Task: estimate the DFT (r2SCAN) result for Hf<sub>4</sub>Cu<sub>2</sub>O (#227).
Answer: net spin magnetisation including spin-orbit coupling 1.12 μB per formula unit

Task: estimate the hybrid DFT (HSE06) result for VSn3S5Se3 (Cm).
Answer: highest spin magnetic moment among all atomic sites 1.160 μB

Q: What does DFT (r2SCAN) give for alpha-Sr2V2O7 (P-1)?
A: The O a-axis RMS displacement at 298 K is 0.116 angstrom, the rms vibrational amplitude of O in the b direction at 298 K is 0.116 angstrom and the rms displacement of O along c at 298 K is 0.112 angstrom.

Q: What does r2SCAN+rVV10 give for C<sub>12</sub>H<sub>8</sub>Cl<sub>5</sub>NO (#2)?
A: The hole effective mass along [100] is 2.7 m0 and the effective mass of holes in a direction inclined at 9° to [111] is 11 m0.

Task: estimate the hybrid DFT (HSE06) result for ordered Ge<sub>0.2</sub>Si<sub>0.8</sub> (#74).
Answer: calculated VBM–CBM gap 1.07 eV
In the lab, Ge0.2Si0.8 (alloy, amorphous) shows an optical gap of 1.62 eV (film, hydrogenated (a-Si1-xGex:H), glow discharge).

Q: What does DFT (r2SCAN) give for Mg<sub>5</sub>Ag<sub>4</sub>Au (#123)?
A: The shear elastic modulus is 31.6 GPa, the Young modulus is 83.0 GPa, the Poisson's ratio is 0.31, the density is 6.96 g/cc, the incompressibility K is 74.7 GPa and the universal elastic anisotropy (A<sub>U</sub>) is 2.8.

Q: What does DFT (r2SCAN) give for HfPt<sub>12</sub>In<sub>3</sub> (#123)?
A: The unscreened Drude plasma energy is 3.56 eV, the minimum unscreened plasma energy over polarizations is 3.08 eV, the lowest bulk plasmon energy is 23.05 eV, the absorptance averaged over the solar spectrum in the opaque limit is 40 %, the light transmittance τ<sub>v</sub> of a 10 nm layer is 11 % and the width of the hyperbolic region is 0.00 eV.

Task: estimate the PBEsol+SOC result for α-Sr<sub>2</sub>VO<sub>4</sub> (-1.5% biaxial strain in the (001) plane).
Answer: D(E) averaged from about 0.2 eV below to about 0.2 eV above E<sub>F</sub> 0.262 states/eV per atom, highest spin magnetic moment among all atomic sites 0.776 μB and max. abs. orbital moment on a single atom 0.017 μB